DFT results

| Formula | Space group | Method | Result |
|---|---|---|---|
| Hf2ZrFe9 | R-3m | DFT (r2SCAN) | magnitude of the Zr quadrupole coupling constant 27.8 MHz; highest ν_NQR(Zr) 8.35 MHz |
| V4NiRh4 | No. 139 | DFT (r2SCAN) | magnitude of the Ni quadrupole coupling constant 1.67 MHz; highest ν_NQR(Ni) 0.835 MHz; zz component of the Rh electric-field-gradient tensor in its principal axis system -3.53 ×10²¹ V/m²; EFG asymmetry (Rh) 0.28 |
| ZrTaAs | No. 139 | DFT (r2SCAN) | magnitude of the Ta quadrupole coupling constant 1977 MHz; highest ν_NQR(Ta) 422 MHz; zz component of the As electric-field-gradient tensor in its principal axis system 0.40 ×10²¹ V/m²; EFG asymmetry (As) 0.00; magnitude of the As quadrupole coupling constant 3.02 MHz; highest ν_NQR(As) 1.51 MHz |
| Sc8Co2Bi | No. 12 | DFT (r2SCAN) | magnitude of the Bi quadrupole coupling constant 247 MHz; highest ν_NQR(Bi) 41.0 MHz |
| Ba2ThUS6 | No. 14 | r2SCAN+rVV10 | magnitude of the Th quadrupole coupling constant 325 MHz; highest ν_NQR(Th) 87.3 MHz |
| Sr2InSbP | No. 11 | r2SCAN+rVV10 | magnitude of the Sb quadrupole coupling constant 230 MHz; highest ν_NQR(Sb) 69.1 MHz; zz component of the P electric-field-gradient tensor in its principal axis system 6.34 ×10²¹ V/m²; EFG asymmetry (P) 0.36 |
| ordered Hf0.5Zr0.5CuSi2 | No. 99 | DFT (r2SCAN) | magnitude of the Zr quadrupole coupling constant 2.65 MHz; highest ν_NQR(Zr) 0.794 MHz; zz component of the Cu electric-field-gradient tensor in its principal axis system 0.79 ×10²¹ V/m²; EFG asymmetry (Cu) 0.25; magnitude of the Cu quadrupole coupling constant 4.20 MHz; highest ν_NQR(Cu) 2.12 MHz |
| ScTa(PO4)2(SO4) | No. 9 | DFT (r2SCAN) | magnitude of the Ta quadrupole coupling constant 1490 MHz; highest ν_NQR(Ta) 313 MHz; zz component of the S electric-field-gradient tensor in its principal axis system -2.79 ×10²¹ V/m²; EFG asymmetry (S) 0.35; magnitude of the S quadrupole coupling constant 4.68 MHz; highest ν_NQR(S) 2.39 MHz |